{"compound": "MnMoO3(SeO3)·H2O", "space_group": "P-1", "method": "r2SCAN+U", "K0 [GPa]": 52}
{"compound": "La₂Mg₃Pt₂Al", "space_group": "#8", "method": "DFT (r2SCAN)", "K0 [GPa]": 69}
{"compound": "La₂O₂(O₂)", "space_group": "#71", "method": "DFT (r2SCAN)", "K0 [GPa]": 98}
{"compound": "BiTa3O9", "space_group": "P21/m", "method": "r2SCAN+rVV10", "K0 [GPa]": 136}
{"compound": "Bi2Cu2HfO4S2", "space_group": "I4/mmm", "method": "DFT (r2SCAN)", "K0 [GPa]": 124}
{"compound": "Sc₂O₂Se", "space_group": "#194", "method": "DFT (r2SCAN)", "K0 [GPa]": 138}
{"compound": "WCrCoIr", "space_group": "#47", "method": "DFT (r2SCAN)", "K0 [GPa]": 223}
{"compound": "half-Heusler ZrNiSn", "space_group": "F-43m", "method": "DFT (r2SCAN)", "K0 [GPa]": 132}
{"compound": "Ba₂HfTiO₆", "space_group": "#225", "method": "DFT (r2SCAN)", "K0 [GPa]": 176}
{"compound": "SrPd2In", "space_group": "P63/mmc", "method": "DFT (r2SCAN)", "K0 [GPa]": 50}
{"compound": "La₄GeTe₃", "space_group": "#65", "method": "r2SCAN+rVV10", "K0 [GPa]": 59}
{"compound": "CoPd₃Zn₄", "space_group": "#123", "method": "DFT (r2SCAN)", "K0 [GPa]": 155}
{"compound": "NiTeO₄", "space_group": "#14", "method": "r2SCAN+U", "K0 [GPa]": 164}
{"compound": "Ca3BeN2O", "space_group": "P4/mmm", "method": "DFT (PBEsol)", "K0 [GPa]": 98}
{"compound": "Ca₂CuP", "space_group": "#38", "method": "DFT (r2SCAN)", "K0 [GPa]": 53}
{"compound": "Sb₄Te₂S", "space_group": "#166", "method": "r2SCAN+rVV10", "K0 [GPa]": 31}
{"compound": "Sr2Ag4ZnSn3", "space_group": "P-4m2", "method": "DFT (r2SCAN)", "K0 [GPa]": 57}
{"compound": "Ni₂AuIn₂", "space_group": "#156", "method": "MACE-MPA-0 (machine-learned potential)", "K0 [GPa]": 102}
{"compound": "RhCuGa₂", "space_group": "#119", "method": "DFT (r2SCAN)", "K0 [GPa]": 165}
{"compound": "Sr₂Ru₂O₇", "space_group": "#227", "method": "DFT (r2SCAN)", "K0 [GPa]": 162}
{"compound": "BaAlGaSe₄", "space_group": "#40", "method": "PET-OMat-S (machine-learned potential)", "K0 [GPa]": 26}
{"compound": "Mg₃ZnS₄", "space_group": "#215", "method": "r2SCAN+rVV10", "K0 [GPa]": 65}
{"compound": "Fe₂Pd₃Pt₃", "space_group": "#47", "method": "DFT (r2SCAN)", "K0 [GPa]": 217}
{"compound": "RhPt2Sn4", "space_group": "R-3m", "method": "DFT (r2SCAN)", "K0 [GPa]": 126}